GaAlPt2Ge2 [P-4m2, #115]; r²SCAN+SOC; unit cell volume 104.6 Å³; number of formula units Z 1
fcc Ir [Fm-3m]; LDA; unit cell volume (4 atoms) 55.95 Å³
Sr2H3Br [P-3m1, #164]; r²SCAN+D3(BJ); unit cell volume (Z = 1) 106.2 Å³
Pd2LaSrAs2 [Imm2, #44]; r2SCAN; unit cell volume 551.1 Å³; number of atoms in the cell 24
PdNiGe2 [P21/m]; PBE; volume of the unit cell 121.6 Å³; number of formula units Z 2
CoHoTbGe2 [C2/m, #12]; PBE; conventional cell volume 396.4 Å³; number of formula units Z 4; volume per atom 19.82 Å³
CdGe4As2 [I4_1/amd, #141]; r2SCAN; unit cell volume (Z = 4) 682.9 Å³
Pa3Ta [Pm-3m]; PBE; unit cell volume 95.92 Å³; number of formula units Z 1
NiPdPt2Si4 [Pm, #6]; PBEsol; unit-cell volume 112.9 Å³; number of formula units Z 1
CuS2 [R-3m, #166]; r²SCAN+rVV10; volume of the conventional unit cell (hexagonal axes) 152.4 Å³; number of formula units Z 3
TeO3 [R-3c]; PBE; unit cell volume (hexagonal axes, Z = 6) 292.2 Å³; volume per atom 12.17 Å³
t-HfO2; r2SCAN; conventional cell volume (Z = 2) 65.58 Å³
NpGa2 [P6/mmm]; MACE-MPA-0 (machine-learned potential) (remark: doubtful: it relaxed to a cell whose proportions differ from the given one's by over 8%); cell volume (Z = 1) 56.61 Å³; volume per atom 18.87 Å³
Sc3AsS2 [P-3m1]; r2SCAN; volume of the conventional unit cell 111.9 Å³; number of formula units Z 1; volume per atom 18.65 Å³
CoTlTe2 [P-3m1, #164]; r²SCAN+rVV10; volume of the conventional unit cell (Z = 1) 100.6 Å³
Gd2Cu2Tl [P4/mbm]; r2SCAN; unit-cell volume (Z = 2) 217.9 Å³
Ir10MoTa [C2/m, #12]; SevenNet-0 (machine-learned potential); cell volume (24 atoms) 357.6 Å³
GaCsH3 [P-3m1, #164]; r2SCAN; volume of the unit cell (10 atoms) 216.8 Å³
BaMgSeSO8 [R3]; HSE06; conventional cell volume (hexagonal axes, 36 atoms) 485.5 Å³; volume per atom 13.49 Å³
InLiI [C2/m, #12]; r²SCAN+rVV10; unit cell volume 687.8 Å³; number of atoms in the cell 24; volume per atom 28.66 Å³
AlNb [P2_1/m, #11]; PET-OMAD-S (machine-learned potential); unit-cell volume 65.72 Å³; number of formula units Z 2
MgBaO2 [Pmma, #51]; PET-OMat-S (machine-learned potential); conventional cell volume 161.7 Å³; number of formula units Z 2
Mn5Si3-type Zr5Si3; BEEF-vdW; cell volume V 308.5 Å³; number of atoms in the cell 16; volume per atom 19.28 Å³
TaMn4S8 [C2/m, #12]; r2SCAN; conventional cell volume (Z = 2) 503.4 Å³
GdWO4Br [P-1]; r²SCAN+rVV10; volume of the conventional unit cell (28 atoms) 500.4 Å³
AuZr2Hf [P4/mmm, #123]; PBEsol; volume of the conventional unit cell 82.28 Å³; number of formula units Z 1; volume per atom 20.57 Å³
SnCd3S4 [P4/mmm]; LDA; volume of the conventional unit cell (8 atoms) 160.9 Å³
Sc2Ni3S2 [R-3m, #166]; LDA; cell volume V (hexagonal axes, 21 atoms) 294.1 Å³; volume per atom 14.00 Å³
MgSnSb2 [R3m]; PBEsol; conventional cell volume (hexagonal axes) 409.6 Å³; number of atoms in the cell 12
SrSnS2 [R-3m]; PET-OMat-S (machine-learned potential); volume of the conventional unit cell (hexagonal axes, Z = 3) 322.3 Å³
ZnZr2Si [Amm2, #38]; r2SCAN; cell volume V 147.1 Å³; number of atoms in the cell 8; volume per atom 18.39 Å³
ZnCd2S2Te [I-4m2, #119]; Stillinger-Weber (force field); volume of the unit cell (12 atoms) 307.0 Å³; volume per atom 25.58 Å³